First-principles data

| crystal | space group | method | result |
|---|---|---|---|
| Ca2LaSbO6 | Pc | r²SCAN | electrons per atom (filled shells, La 5d) 1.2; band centre from the valence band top (filled shells, La 5d) -2.06 eV; electrons per atom (filled shells, La 4f) 0.2; band centre from the valence band top (filled shells, La 4f) -1.24 eV; electrons per atom (filled shells, Sb 5s) 0.7; band centre from the valence band top (filled shells, Sb 5s) -6.99 eV |
| triclinic InMo$_{6}$Se$_{4}$S$_{4}$ | P1, no. 1 | r²SCAN | electrons per atom (filled shells, In 5s) 1.2; band centre from the Fermi level (filled shells, In 5s) -5.34 eV; electrons per atom (filled shells, In 5p) 1.4; electrons per atom (filled shells, Mo 4d) 5.2; band centre from the Fermi level (filled shells, Mo 4d) -2.51 eV; electrons per atom (filled shells, Se 4p) 4.4 |
| monoclinic Mo$_{2}$As$_{3}$P | Cm, no. 8 | r²SCAN | electrons per atom (filled shells, P 3p) 3.4; band centre from the Fermi level (filled shells, P 3p) -4.51 eV |
| orthorhombic Mo$_{2}$Rh$_{3}$Ir$_{3}$ | Amm2, no. 38 | r²SCAN | electrons per atom (filled shells, Mo 4d) 5.1; band centre from the Fermi level (filled shells, Mo 4d) -3.56 eV; electrons per atom (filled shells, Rh 4d) 8.2; band centre from the Fermi level (filled shells, Rh 4d) -3.49 eV; electrons per atom (filled shells, Ir 5d) 7.8; band centre from the Fermi level (filled shells, Ir 5d) -4.01 eV |
| hexagonal CaNiAl$_{9}$ | P6$_{3}$/mmc, no. 194 | r²SCAN | electrons per atom (filled shells, Ni 3d) 8.9; band centre from the Fermi level (filled shells, Ni 3d) -3.08 eV; electrons per atom (filled shells, Al 3p) 2.2; band centre from the Fermi level (filled shells, Al 3p) -3.93 eV |
| RbLiBeCl4 | P21/m | r²SCAN | electrons per atom (filled shells, Rb 4p) 6.0; band centre from the valence band top (filled shells, Rb 4p) -9.10 eV; electrons per atom (filled shells, Cl 3p) 5.5; band centre from the valence band top (filled shells, Cl 3p) -1.78 eV |
| CaLaAuTe3 | Cmcm | r2SCAN+rVV10 | electrons per atom (filled shells, La 5d) 2.0; electrons per atom (filled shells, La 4f) 0.2; band centre from the valence band top (filled shells, La 4f) -1.40 eV; electrons per atom (filled shells, Au 5d) 9.8; band centre from the valence band top (filled shells, Au 5d) -4.14 eV; electrons per atom (filled shells, Te 5s) 1.8 |
| rhombohedral cadmium phosphorus triselenide (Cd$_{2}$P$_{2}$Se$_{6}$) | R$\bar{3}$, no. 148 | r2SCAN+rVV10 | electrons per atom (filled shells, Cd 4d) 10; band centre from the valence band top (filled shells, Cd 4d) -8.09 eV; electrons per atom (filled shells, P 3p) 3.0; electrons per atom (filled shells, Se 4p) 4.6; band centre from the valence band top (filled shells, Se 4p) -2.43 eV |
| Sc4CuZn2Al | R-3m | r²SCAN | electrons per atom (filled shells, Al 3p) 2.9; band centre from the Fermi level (filled shells, Al 3p) -2.30 eV |
| trigonal TlInGeF$_{6}$ | P3m1, no. 156 | r²SCAN | electrons per atom (filled shells, F 2p) 5.6; band centre from the valence band top (filled shells, F 2p) -3.94 eV |
| Y2IrAu | Fm-3m | r²SCAN | electrons per atom (filled shells, Y 4d) 2.1; band centre from the Fermi level (filled shells, Y 4d) -2.80 eV; electrons per atom (filled shells, Ir 5d) 8.2; band centre from the Fermi level (filled shells, Ir 5d) -2.37 eV; electrons per atom (filled shells, Au 5d) 9.6; band centre from the Fermi level (filled shells, Au 5d) -5.28 eV |
| LiPb2RhO6 | P21/c | r²SCAN | electrons per atom (filled shells, Pb 6s) 1.2; band centre from the valence band top (filled shells, Pb 6s) -7.33 eV; electrons per atom (filled shells, Pb 6p) 0.9; band centre from the valence band top (filled shells, Pb 6p) -4.53 eV; electrons per atom (filled shells, Rh 4d) 7.0; band centre from the valence band top (filled shells, Rh 4d) -2.86 eV |